First-principles data

Rb₂NaMoCl₆ [#225], (210) facet / r2SCAN+U+rVV10 / specific surface energy 0.37 J/m2
strontium digermanide (SrGe₂) [#62], (100) facet, outermost layer Sr, subsurface Ge / DFT-r2SCAN / specific surface energy 0.54 J/m2
MgAl₄As₄Te [#36], (110) facet / r2SCAN+rVV10 / specific surface energy 0.75 J/m2
Sc₅GeSe₅ [#12], (010) facet / DFT-r2SCAN / specific surface energy 0.54 J/m2
TaCu₂Zn₃ [#123], (110) facet, 8.0 Å thick film / PET-MAD-S 1.6 (machine-learned potential) / specific surface energy 1.78 J/m2
Ba₄Ru₃O₁₀ [#64], (010) facet, outermost layer O, subsurface Ba and RuO / DFT-r2SCAN / specific surface energy 0.71 J/m2
Ag₃Zn [#194], (303̄1) facet / DFT-r2SCAN / specific surface energy 1.00 J/m2
nickel gallium sulfide (NiGa₂S₄) [#164], (0001) facet / r2SCAN+rVV10 / specific surface energy 0.13 J/m2
Cr3Ge [P4/mmm], (100) surface / DFT-r2SCAN / specific surface energy 1.57 J/m2
La₃CuN₃ [#123], (001) facet / DFT-r2SCAN / specific surface energy 1.01 J/m2
FeGaGe [Fddd], (010) surface, 8.5 Å film / PET-OMat-S (machine-learned potential) / specific surface energy 1.12 J/m2
LaWN3 [R3c], (02-21) surface / DFT-r2SCAN / specific surface energy 1.46 J/m2